First-principles data

HfTeSe [P3m1] | r²SCAN+rVV10 | mass density: 7.60 g/cm³ | signed distance to the hull of all other phases (positive above): 8 meV/atom | cohesive energy per atom: 5.22 eV atom⁻¹ | DOS(EF): 0.03 per eV per atom
Hf2WC3 [P63/mmc] | r²SCAN | mass density: 13.78 g/cm³ | signed distance to the hull of all other phases (positive above): 13 meV/atom | cohesive energy per atom: 8.03 eV atom⁻¹ | DOS(EF): 0.02 per eV per atom
SrCdTi2N4 [P4mm] | HSE06 | mass density: 5.348 g/cm³ | nearest-neighbor distance averaged over all atoms: 2.015 angstrom | a-axis lattice constant: 3.773 angstrom | lattice parameter c: 7.676 angstrom | average Cd-site bond length (5 nearest neighbors): 2.604 angstrom
amorphous Fe-B-Si (14 at.% B and 6 at.% Si, balance Fe) | r²SCAN (remark: a learned potential made the glass) | ρ: 7.23 g/cm³
Ti5CN4 [R-3m] | r²SCAN | mass density: 5.288 g/cm³ | nearest-neighbor distance averaged over all atoms: 2.121 angstrom | a-axis lattice constant: 3.010 angstrom | lattice parameter c: 36.91 angstrom | average Ti-site bond length (6 nearest neighbors): 2.129 angstrom
Sr2Cu(PO4)2 [C2/m] | r²SCAN | mass density: 3.85 g/cm³ | signed distance to the hull of all other phases (positive above): -9 meV/atom | cohesive energy per atom: 5.53 eV atom⁻¹
amorphous tantalum titanium zirconium oxide (Ti/(Ta+Ti+Zr) = 0.38, Zr/(Ta+Ti+Zr) = 0.12) | r²SCAN+rVV10 (remark: a learned potential made the glass) | ρ: 6.283 g/cm³ | Young's modulus: 110 GPa | avg. CN of cations: 5.81 | average bond length: 1.979 angstrom | formation energy: -3.18 eV atom⁻¹
C3Si2 [Imma] | r²SCAN | mass density: 3.178 g/cm³ | nearest-neighbor distance averaged over all atoms: 1.766 angstrom | a-axis lattice constant: 2.885 angstrom | lattice parameter b: 2.987 angstrom | lattice parameter c: 22.36 angstrom | average C-site bond length (4 nearest neighbors): 1.781 angstrom